DFT results

r²SCAN run on SmEuCuS3 (Pnma, orthorhombic) finished: electrons per atom (filled shells, Sm 5d) = 1.9, electrons per atom (filled shells, Eu 5d) = 1.4, electrons per atom (filled shells, Eu 4f) = 6.9, band centre from the valence band top (filled shells, Eu 4f) = -0.07 eV, electrons per atom (filled shells, Cu 3d) = 9.7, band centre from the valence band top (filled shells, Cu 3d) = -3.15 eV
r2SCAN+rVV10 run on GdHBrF (R-3m) finished: electrons per atom (filled shells, Br 4p) = 5.3, band centre from the valence band top (filled shells, Br 4p) = -1.50 eV, electrons per atom (filled shells, F 2p) = 5.5, band centre from the valence band top (filled shells, F 2p) = -5.03 eV
r2SCAN+rVV10 run on RbScInTe3 (P21/m, monoclinic) finished: electrons per atom (filled shells, In 5p) = 1.8, electrons per atom (filled shells, Te 5s) = 1.8, band centre from the Fermi level (filled shells, Te 5s) = -10.56 eV, electrons per atom (filled shells, Te 5p) = 4.6, band centre from the Fermi level (filled shells, Te 5p) = -2.04 eV
r2SCAN+rVV10 run on CsPdNpSe3 (Cmcm, orthorhombic) finished: electrons per atom (filled shells, Cs 5p) = 6.0, band centre from the Fermi level (filled shells, Cs 5p) = -8.52 eV, electrons per atom (filled shells, Pd 4d) = 9.1, band centre from the Fermi level (filled shells, Pd 4d) = -2.58 eV, electrons per atom (filled shells, Np 6d) = 2.4, electrons per atom (filled shells, Np 5f) = 4.0
r²SCAN run on CaPt2AlGe (P4/nmm, tetragonal) finished: electrons per atom (filled shells, Pt 5d) = 9.1, band centre from the Fermi level (filled shells, Pt 5d) = -4.03 eV, electrons per atom (filled shells, Al 3p) = 2.3, band centre from the Fermi level (filled shells, Al 3p) = -3.69 eV, electrons per atom (filled shells, Ge 4s) = 1.5, band centre from the Fermi level (filled shells, Ge 4s) = -9.40 eV
r2SCAN+rVV10 run on KDyS2 (R-3m, rhombohedral) finished: electrons per atom (filled shells, K 3p) = 6.0, band centre from the valence band top (filled shells, K 3p) = -12.73 eV, electrons per atom (filled shells, Dy 5d) = 1.8, electrons per atom (filled shells, S 3p) = 4.9, band centre from the valence band top (filled shells, S 3p) = -1.47 eV
r²SCAN run on La8IrAu2C (P-1, triclinic) finished: electrons per atom (filled shells, La 5d) = 2.1, band centre from the Fermi level (filled shells, La 5d) = -1.60 eV, electrons per atom (filled shells, La 4f) = 0.2, band centre from the Fermi level (filled shells, La 4f) = -1.64 eV, electrons per atom (filled shells, Ir 5d) = 7.9, band centre from the Fermi level (filled shells, Ir 5d) = -2.84 eV
r²SCAN run on Ca2Rh5InGe2 (P4/mbm, tetragonal) finished: electrons per atom (filled shells, Ge 4s) = 1.4, band centre from the Fermi level (filled shells, Ge 4s) = -9.68 eV, electrons per atom (filled shells, Ge 4p) = 2.8, band centre from the Fermi level (filled shells, Ge 4p) = -3.94 eV
r²SCAN run on NaSb2F7·H2O (P21/c, monoclinic) finished: electrons per atom (filled shells, H 1s) = 0.3, band centre from the valence band top (filled shells, H 1s) = -6.79 eV, electrons per atom (filled shells, F 2p) = 5.6, band centre from the valence band top (filled shells, F 2p) = -3.28 eV
r2SCAN+rVV10 run on Pt2AuBi8 (C2/m, monoclinic) finished: electrons per atom (filled shells, Bi 6p) = 3.1, band centre from the Fermi level (filled shells, Bi 6p) = -2.93 eV
r²SCAN run on CaRhAl4 (Pmma) finished: electrons per atom (filled shells, Rh 4d) = 8.6, band centre from the Fermi level (filled shells, Rh 4d) = -3.26 eV, electrons per atom (filled shells, Al 3p) = 2.3, band centre from the Fermi level (filled shells, Al 3p) = -3.12 eV
r2SCAN+U+rVV10 run on Ti3AtCl7 (Cm, monoclinic) finished: electrons per atom (filled shells, Ti 3d) = 2.5, band centre from the valence band top (filled shells, Ti 3d) = -2.53 eV, electrons per atom (filled shells, At 6p) = 5.1, band centre from the valence band top (filled shells, At 6p) = -2.76 eV, electrons per atom (filled shells, Cl 3p) = 5.5, band centre from the valence band top (filled shells, Cl 3p) = -4.07 eV